Computed values

Crystal	Space group	Case	Method	Result
CdLa3O	Pm-3m	-1% uniaxial strain along [110]	PET-MAD-S 1.6 (machine-learned potential)	lowest zone-center optical phonon frequency (negative if imaginary) 58.38 cm-1
ordered Sc0.5Ga0.5N	P2/m	-	HSE	lowest zone-center optical phonon frequency (negative if imaginary) 79.19 cm-1
PbIn2Te4	I422	-	PET-OMat-S (machine-learned potential)	lowest zone-center optical phonon frequency (negative if imaginary) -51.08 cm-1
Ag2CuPS4	I-4	-	GGA-PBEsol	lowest zone-center optical phonon frequency (negative if imaginary) 18.44 cm-1
Ni2GeO4	Fd-3m	at 16 GPa	HSE	lowest zone-center optical phonon frequency (negative if imaginary) 177.2 cm-1
Co2AgAl	P3m1	+2% uniaxial strain along [1-100]	GGA-PBEsol	lowest zone-center optical phonon frequency (negative if imaginary) 71.28 cm-1
Ca2PdNiZn	Imm2	+1.5% biaxial strain in the (001) plane	r²SCAN	lowest zone-center optical phonon frequency (negative if imaginary) 100.6 cm-1
Lu2AsBi	R-3m	-	r²SCAN	lowest zone-center optical phonon frequency (negative if imaginary) 84.59 cm-1
Ir3In2Al	P4/mmm	+3.6% biaxial strain in the (001) plane	PET-OMat-S (machine-learned potential)	lowest zone-center optical phonon frequency (negative if imaginary) 61.01 cm-1
HfMoN2	Pmmn	-	GGA-PBEsol	lowest zone-center optical phonon frequency (negative if imaginary) -202.2 cm-1
NiAu4Ag	P4/mmm	+3% shear strain between [100] and [001]	EAM (force field)	lowest zone-center optical phonon frequency (negative if imaginary) 43.47 cm-1
YScO4	Cm	at 3 GPa	HSE	lowest zone-center optical phonon frequency (negative if imaginary) 171.3 cm-1
NiAg7	I4/mmm	-	EAM (force field)	lowest zone-center optical phonon frequency (negative if imaginary) 81.30 cm-1
AuCoS2	P63/mmc	-	GGA-PBEsol	lowest zone-center optical phonon frequency (negative if imaginary) 42.64 cm-1
Zr5RuAl4	P4/mmm	-	GGA-PBEsol	lowest zone-center optical phonon frequency (negative if imaginary) 40.60 cm-1; ρab (phonon-limited, 300 K) 47.33 micro-ohm cm; phonon contribution to the c-axis resistivity at 300 K 166.3 micro-ohm cm; λep 0.935; average distance an electron travels between collisions at 300 K 2.701 nm
Sn3GeSi10	R3m	-	MACE-MPA-0 (machine-learned potential)	lowest zone-center optical phonon frequency (negative if imaginary) 36.22 cm-1